Simulation summary

| crystal | space group | method | remark | result |
|---|---|---|---|---|
| niobium cobalt silicide (Nb4CoSi) | No. 124 | DFT (PBE) | - | conventional cell volume 194.2 Å³; number of formula units Z 2; volume per atom 16.18 Å³ |
| potassium tin telluride (K4SnTe4) | No. 215 | DFT (PBEsol) | - | conventional cell volume 363.5 Å³; number of formula units Z 1; volume per atom 40.39 Å³ |
| ZnCo2S4 | Pmn21 | r2SCAN+rVV10 | - | conventional cell volume (14 atoms) 267.0 Å³ |
| barium lanthanum niobium oxide (Ba2LaNbO6) | No. 14 | hybrid DFT (HSE06) | - | conventional cell volume (Z = 2) 321.0 Å³ |
| SSeZr | No. 10 | PBE+D3(BJ) | doubtful | conventional cell volume 138.9 Å³; number of atoms in the cell 6 |
| palladium aluminum germanide (Pd2AlGe) | No. 4 | DFT (r2SCAN) | - | conventional cell volume 118.9 Å³; number of atoms in the cell 8 |
| CGe3Si | No. 44 | DFT (PBEsol) | - | conventional cell volume 345.7 Å³; number of atoms in the cell 20 |
| calcium gallium aluminum oxide (Ca8Ga15AlO32) | No. 6 | DFT (r2SCAN) | - | conventional cell volume 571.8 Å³; number of formula units Z 1 |